First-principles data

[SevenNet-0 (machine-learned potential)] Ni2Si (dinickel silicide) (space group P-62m) (remark: doubtful: it relaxed to a cell whose proportions differ from the given one's by over 8%): unit cell volume = 100.6 Å³, number of atoms in the cell = 9
[optB86b-vdW] Fe2MnGa (space group Fm-3m): conventional cell volume = 179.8 Å³, number of formula units Z = 4
[PBEsol] Ca2BiTaO6 (space group I4/m): unit cell volume (Z = 2) = 279.5 Å³, volume per atom = 13.97 Å³
[r²SCAN] HfWN2 (space group P-6): conventional cell volume (Z = 3) = 138.1 Å³
[r²SCAN] FeBi2 (space group I4/mcm): unit cell volume = 286.8 Å³, number of atoms in the cell = 12, volume per atom = 23.90 Å³
[PBEsol] RhCoHgAl (space group F-43m): cell volume = 228.3 Å³, number of atoms in the cell = 16
[PET-OMat-S (machine-learned potential)] TaCo7 (space group P4/mmm): volume of the unit cell = 92.26 Å³, number of atoms in the cell = 8
[r²SCAN] TaRhSn (space group F-43m): volume of the conventional unit cell = 233.2 Å³, number of formula units Z = 4, volume per atom = 19.43 Å³